formula	symmetry	functional	remark	result
C2H2N2S	Pnma	rVV10	-	unit-cell volume 388.7 Å³; number of atoms in the cell 28
Hf3ZrO8	P-4m2	DFT-LDA	-	unit cell volume (12 atoms) 127.4 Å³
AlBP2	P-4m2	MACE-MPA-0 (machine-learned potential)	-	unit cell volume 63.06 Å³; number of atoms in the cell 4
RuTaO5	P-1	r²SCAN+rVV10	-	unit-cell volume 623.3 Å³; number of atoms in the cell 56
Cu7Ge	Immm	PET-MAD-S 1.6 (machine-learned potential)	-	volume of the unit cell (Z = 2) 191.2 Å³
ZnInPO	Pmc21	CHGNet 0.3.0 (machine-learned potential)	doubtful: it relaxed to a cell whose proportions differ from the given one's by over 8%	conventional cell volume 148.7 Å³; number of atoms in the cell 8
Sn2SiC	Cm	r2SCAN meta-GGA	-	volume of the conventional unit cell 316.4 Å³; number of formula units Z 4; volume per atom 19.78 Å³
ordered Cd0.2Hg0.8Se0.6Te0.4	Imm2	HSE06 hybrid DFT	-	cell volume (20 atoms) 633.9 Å³